revTPSS predicts that HfRuCoGa (F4̄3m) has a unit cell volume (16 atoms) of 224.7 Å³.
DFT (PBEsol) predicts that La₄H₃F₉ (Cm) has a volume of the unit cell of 422.3 Å³ and a number of formula units Z of 2.